Computed values

Q: What does r2SCAN meta-GGA give for Zr2ScN3(10-12) surface (P-3m1, trigonal) (terminated by Zr2ScN3 over Zr2ScN3)?
A: The surface energy is 1.55 J/m².

Q: What does r2SCAN meta-GGA give for the (21-30) surface of D019 Fe3Sn (P63/mmc)?
A: The surface energy is 1.38 J/m².

Q: What does HSE06 hybrid DFT give for the (010) surface of MgBi2O4 (C2/m) (6.7 Å film)?
A: The surface energy is 0.63 J/m².

Q: What does DFT-LDA give for PdIr4Sc5(110) surface (P4/mmm, tetragonal) (8.9 Å thick) (remark: doubtful: it includes the strain energy of another functional's geometry)?
A: The surface energy is 2.29 J/m².

Task: estimate the r2SCAN+U+rVV10 result for ReCuO4(112) surface (Cmcm, orthorhombic).
Answer: surface energy 0.37 J/m²

Task: estimate the r2SCAN+rVV10 result for GaAs(311) surface.
Answer: surface energy 1.04 J/m²
In experiments on GaAs (zinc-blende, F-43m), the surface energy is 0.86 J/m² ((110) face).

Task: estimate the r2SCAN meta-GGA result for the (010) surface of LaYO2(O2) (Cm).
Answer: surface energy 1.13 J/m²

Task: estimate the r2SCAN meta-GGA result for the (201) surface of Li4Hg2O3 (P4/mmm).
Answer: surface energy 0.42 J/m²

Q: What does MACE-MPA-0 (machine-learned potential) give for Li2O(311) surface (Fm-3m, cubic) (9.7 Å thick)?
A: The surface energy is 1.37 J/m².

Task: estimate the r2SCAN meta-GGA result for the (211) surface of SrS (Pm-3m) (ending in SrS over SrS).
Answer: surface energy 0.51 J/m²

Task: estimate the r2SCAN meta-GGA result for the (0001) surface of Mg2AgB2 (R-3m).
Answer: surface energy 1.02 J/m²

Q: What does HSE06 hybrid DFT give for Cd2RaP2(11-20) surface (P-3m1, trigonal) (4.4 Å thick)?
A: The surface energy is 0.54 J/m².